Computed values

rhombohedral Na₂CoTeO₆ (R3, rhombohedral)
functional: r2SCAN+U
magnetic moment: 0.00 μB per atom

LaTa3O9 (Pnma), neutral La vacancy, La-rich
functional: r²SCAN
unrelaxed formation energy: 16.43 eV
change of net moment: 1 μB

orthorhombic CuScTiS₄ (Imma, orthorhombic), conduction electrons
functional: r2SCAN + spin-orbit coupling
remark: The undoped crystal's own electrons and holes change the coefficient by 10 μV/K or more up to 10²⁰ per cm³ at 300 K, up to 10²⁰ at 600 K and up to 10²¹ at 900 K, and the second set's often at heavier doping and lower temperature too. Those values, of which some even have their sign reversed, hang on the overlap, and on giving electrons and holes the same relaxation time. r2SCAN can close a real gap. HSE06 gives these bands a gap of 0.34 eV
Seebeck coefficient at 600 K (doping 1e+18 per cm³): 32 μV/K
Seebeck coefficient at 600 K (doping 1e+19 per cm³): 23 μV/K
Seebeck coefficient at 600 K (doping 1e+20 per cm³): -58 μV/K
Seebeck coefficient at 600 K (doping 1e+21 per cm³): -84 μV/K

tetragonal MgCd₂ZnTe₄ (I4̄, tetragonal), hole carriers
functional: HSE06 + spin-orbit coupling
Seebeck coefficient at 300 K (doping 1e+18 per cm³): 482 μV/K
Seebeck coefficient at 300 K (doping 1e+19 per cm³): 287 μV/K
Seebeck coefficient at 300 K (doping 1e+20 per cm³): 117 μV/K
Seebeck coefficient at 300 K (doping 1e+21 per cm³): 34 μV/K